Computed values

| Compound | Space group | System | Theory | Remark | Result |
|---|---|---|---|---|---|
| Zr2SnO2 | I4/mmm | - | r2SCAN+rVV10 | - | B0 145 GPa |
| Fe8Ge (iron germanide) | I4/mmm | - | PBEsol+DMFT at 600 K with a fixed double counting, paramagnetic | - | Eg (DMFT, paramagnetic) 0.0 eV; DFT+DMFT mass enhancement factor 4.16; DMFT Sommerfeld coefficient Cel/T per formula unit 228.6 mJ/(mol K²); maximum DMFT instantaneous local moment √⟨m_z²⟩ 2.37 μ_B; largest PM-state long-lived site magnetic moment along one axis calculated with DMFT 1.79 μ_B |
| jokokuite (MnSO4·5H2O) | - | - | r2SCAN+U+rVV10 | - | mean atoms-in-molecules (AIM) charge on Mn 1.63 e; mean atoms-in-molecules (AIM) charge on H 0.64 e; mean atoms-in-molecules (AIM) charge on S 4.07 e; mean atoms-in-molecules (AIM) charge on O -1.34 e |
| HfPt6Sb (hafnium platinum antimonide) | P4/mmm | - | r2SCAN | metallic, and in good metals electrons carry most of the heat | bulk/shear modulus ratio 3.65; longitudinal elastic wave velocity (vl) 4.01 km s⁻¹; speed of sound (transverse waves) 1.80 km s⁻¹; mean sound speed 2.03 km s⁻¹; θ_Debye 238 K; κ_min 0.66 W/(m·K) |
| KCaRhH6 (potassium calcium rhodium hydride) | F-43m | - | HSE06 | - | theoretical direct band gap 4.47 eV; theoretical band gap including spin-orbit coupling 4.22 eV; theoretical smallest direct gap including spin–orbit coupling (SOC) 4.43 eV |
| terbium(III) formate (Tb(HCO2)3) | R3m | - | r2SCAN | - | volume 9 Å³/atom |
| Mg3IrAg | Cmcm | - | r2SCAN | - | Ir-5d N(EF) per eV per Ir atom 0.51; Ag-4d N(EF) per eV per Ag atom 0.041 |
| Sr4N2S | Cmcm | conduction-band electrons | HSE06+SOC | - | Seebeck coefficient (1e+18 cm⁻³ doping, 600 K) -436 μV K⁻¹; Seebeck coefficient (1e+19 cm⁻³ doping, 600 K) -244 μV K⁻¹; Seebeck coefficient (1e+20 cm⁻³ doping, 600 K) -93 μV K⁻¹ |
| La-Sc-Mg-Zn compound LaScMgZn | P4mm | - | r2SCAN | - | modulus of rigidity (G) 24.1 GPa; Young's modulus 61.9 GPa; negative ratio of transverse to axial strain 0.28; mass per unit volume 4.60 g/cm^3; bulk modulus 47.9 GPa; universal anisotropy index A^U 2.1 |
| CaHf4N5 (calcium hafnium nitride) | R-3m | - | r2SCAN | - | 450 nm reflectance 23 %; 550 nm reflectance 87 %; 633 nm reflectance 91 %; 650 nm reflectance 91 % |
| CaMgTaN3 (calcium magnesium tantalum nitride) | P2_1/m | - | r2SCAN | - | electron mass parallel to the b-axis 0.31 m_0; [101]-direction electron mass 0.43 m_0; electron mass 16° off the [10−1] direction 3.4 m_0 |
| In2GaAlP3As | Cm | on the lattice of In2GaAlP3Sb | r2SCAN | - | frequency of the lowest Γ-point optical mode (negative values denote imaginary frequencies) 71.80 cm⁻¹ |
| dipotassium oxalate (K2C2O4) | Pbam | - | r2SCAN | - | total magnetic moment per atom 0.0 μB per atom |
| K2AgRhBr6 (potassium silver rhodium bromide) | P-3m1 | - | r2SCAN+rVV10 | - | formation energy from the elements -1.1 eV/atom |
| Ca2ZnO3 | Cmc21 | Li on Zn's site | r2SCAN with HSE06 band edges | - | ZPL energy for electron capture by the 0 charge state 2.83 eV; reorganisation energy λ for electron capture by a centre of charge 0 1.07 eV; mean phonon energy of the q → q − 1 electron-capture transition with q = 0 55 meV; lower limit of the Huang-Rhys parameter for electron capture at q = 0 19.6; classical ΔEb for nonradiative electron capture at charge 0 0.73 eV; vertical emission energy for radiative electron capture by the 0 state 1.76 eV |
| Y-Pd-Mn-Ga compound Y2PdMn3Ga4 | P-4m2 | - | v2-sregTM | - | density of electronic states g(E) within roughly 0.2 eV on either side of the Fermi level 0.652 states/eV per atom; DOS spin polarization near EF -8.05 %; largest atomic spin magnetic moment 3.597 μ_B |
| AlMoO4 (aluminum molybdenum oxide) | Cmmm | - | r2SCAN+U shifted to the HSE06 gap | - | zero-frequency electronic refractive index 2.40; high-frequency dielectric constant ε∞ 5.75; 589 nm refractive index 2.59; birefringence Δn at long wavelengths 0.371; birefringence (λ = 589 nm) 0.486; absorption threshold for vertical transitions at α = 1 μm⁻¹ 2.41 eV |
| SiAs4Se8 | F-43m | Se_As | r2SCAN+rVV10 with HSE06 band edges | - | zero-phonon line for hole capture in charge state 0 0.61 eV; dFC (hole capture, initial charge state 0) 0.40 eV; mean phonon energy Eph for capture of a hole by the 0 charge state 14 meV; S (Huang–Rhys, lower bound) for h⁺ capture at q = 0 28.7; classical hole capture barrier from the configuration coordinate diagram (initial charge 0) 0.03 eV |
| Sr2GeSbAs | P2_1/m | - | r2SCAN+rVV10 | - | absolute value of the nuclear quadrupole coupling constant of antimony 344 MHz; highest Sb NQR frequency 94.2 MHz; electric field gradient Vzz at As 18.4 ×10²¹ V/m²; As quadrupolar asymmetry parameter ηQ 0.10; absolute value of the nuclear quadrupole coupling constant of arsenic 138 MHz; highest As NQR frequency 69.2 MHz |
| HgCd3S2Te2 | P3m1 | - | r2SCAN | - | volume 30 Å³/atom |
| iron orthoniobate (FeNbO4) | C2/m | - | r2SCAN+U | - | maximum local moment m_max 3.93 μ_B; magnetic polarization J 0.00 T; lowest energy among non-FM spin configurations, referenced to FM -86 meV per magnetic atom |
| Ta-Nb-Ir-Al compound TaNbIr4Al6 | I4/mmm | - | HSE06 | - | theoretical energy gap 0.0 eV |
| Ta2Nb3VC3 (tantalum niobium vanadium carbide) | P3m1 | - | PET-OMAD-S (machine-learned potential) | - | frequency of the lowest Γ-point optical mode (negative values denote imaginary frequencies) 40.10 cm⁻¹ |
| NaSmS2 (sodium samarium sulfide) | R-3m | - | GW (G0W0 from r2SCAN) | 4f levels left out | theoretical direct band gap 4.61 eV; renormalisation factor Z at the valence-band maximum 0.77; Z factor at the conduction band edge 0.81 |
| Mg-Ni-Al compound MgNiAl | Pnma | - | r2SCAN | - | absolute value of the nuclear quadrupole coupling constant of nickel 5.79 MHz; highest Ni NQR frequency 3.32 MHz; electric field gradient Vzz at Al -1.23 ×10²¹ V/m²; Al quadrupolar asymmetry parameter ηQ 0.57; absolute value of the nuclear quadrupole coupling constant of aluminum 4.36 MHz; highest Al NQR frequency 1.24 MHz |
| Y6NiS4 (yttrium nickel sulfide) | Cmcm | - | r2SCAN | - | magnetic polarization J 0.026 T; spin polarisation at the Fermi level 3 % |
| CdGe2O5 | P-1 | - | r2SCAN | - | single-crystal elastic constant C45 14.4 GPa; single-crystal elastic constant C46 5.9 GPa; single-crystal elastic constant C56 15.1 GPa |
| GeO2(100) [P4_2/mnm]/ZrO2(110) [P2_1/c] heterojunction | - | - | r2SCAN+rVV10 with HSE06 band edges | - | valence-band offset (GeO2 minus ZrO2) -0.735 eV; conduction-band offset (GeO2 minus ZrO2) -2.19 eV |
| Pr4O4(AsO4)Br | P42/m | - | r2SCAN | - | average Bader volume of Pr 18.0 Å3; average Bader volume of As 7.4 Å3; average Bader volume of O 14.6 Å3; average Bader volume of Br 39.2 Å3 |
| MnFeGa | I4mm | - | r2SCAN | - | real part of the dielectric function at 633 nm 1.8; imaginary relative permittivity (2nk) at 633 nm 15 |
| InGa2BP3Sb | Amm2 | - | r2SCAN+SOC | - | theoretical energy gap 0.9 eV |
| SrCuSe2 (strontium copper selenide) | Cmcm | +2.4% (001) biaxial strain | r2SCAN | - | cell length a 4.389 Å; lattice parameter b 20.93 Å; c-axis length 4.740 Å; mass per unit volume 4.714 g/cm^3; average nearest-neighbor distance ⟨dNN⟩ 2.596 Å; minimum first-shell distance around Cu 2.372 Å |